crystal; symmetry; functional; remark; result
β-Ti3Au; -; r²SCAN; -; magnetic moment per formula unit 0.00 μB
monoclinic FePSe4; C2/m, No. 12; PBEsol+SOC; another spin order may be lower; magnetic moment per formula unit 0.98 μB
Ruddlesden–Popper Sr3Ti2O7; -; r2SCAN+U+rVV10; -; M_tot 0.00 μB per formula unit
rhombohedral CaRhAl4As2; R-3m, No. 166; r²SCAN; -; magnetic moment 0.00 μB/formula unit
trigonal Y2O2(CN2); P-3m1, No. 164; PBE; -; net moment per formula unit 0.00 μB
WSi2N4; P63/mmc; r²SCAN; -; net magnetic moment 0.00 μB/formula unit
cubic Ca6VSO7; F-43m, No. 216; PBEsol; another spin order may be lower; M_tot per f.u. 1.00 μ_B
trigonal Mg2ZnS3; P-3m1, No. 164; r2SCAN+rVV10; -; total spin moment 0.00 μB/formula unit
YNi4B4; P42/n; r²SCAN; -; net moment per formula unit 0.00 μB
cubic Sn7S8; Fm-3m, No. 225; r2SCAN+rVV10; -; total spin moment 0.00 μB per formula unit
hexagonal TiBeB; P63/mmc, No. 194; r²SCAN; -; total spin moment 0.00 μB/formula unit
orthorhombic IOF3; P212121, No. 19; r2SCAN+rVV10; -; net magnetic moment 0.00 μB per formula unit